compound  space group  method  result
RhPt3  Pm-3m  DFT (r2SCAN)  cell volume (Z = 1) 59.92 Å³
LaIn(BO₃)₂  R3̄  r2SCAN+U  cell volume (hexagonal axes, Z = 3) 364.2 Å³; volume per atom 12.14 Å³
LaScSe3  Pnma  r2SCANh  cell volume (Z = 4) 517.8 Å³; volume per atom 25.89 Å³
Sr₂NbSnO₆  I4/m  DFT-PBEsol  cell volume (Z = 2) 272.7 Å³; volume per atom 13.63 Å³
B20 manganese silicide  -  DFT (r2SCAN)  cell volume (Z = 4) 94.64 Å³
Mg₃La₃Cu₃As₅P  P31m  hybrid DFT (HSE06)  cell volume 331.7 Å³; number of atoms in the cell 15
CuZnAs  P4/nmm  DFT-PBE  cell volume (Z = 2) 95.94 Å³
In₃NP₂  P3m1  DFT (r2SCAN)  cell volume 133.1 Å³; number of formula units Z 1
Mn2CoGe  F-43m  DFT (r2SCAN)  cell volume 211.0 Å³; number of atoms in the cell 16
SnMgSeTe  P6₃mc  rVV10  cell volume (8 atoms) 258.9 Å³
BeZrIrAl  F4̄3m  LAK  cell volume 243.3 Å³; number of atoms in the cell 16
Fe4Pt  I4/m  DFT (r2SCAN)  cell volume (10 atoms) 126.1 Å³; volume per atom 12.61 Å³
BaCoF₄  Cmc2₁  HSEsol  cell volume (Z = 4) 349.9 Å³
Be₈BAsSe₂S₆  P3m1  DFT (r2SCAN)  cell volume (Z = 1) 269.8 Å³
InGa₂AlSb₄  I4̄  DFT-PBEsol  cell volume (16 atoms) 482.5 Å³
Ti₆NbAl₅  Cmmm  DFT (r2SCAN)  cell volume (Z = 2) 390.9 Å³